NiPdCuAl (F-43m) by r2SCAN meta-GGA => cell volume 200.0 Å³, number of formula units Z 4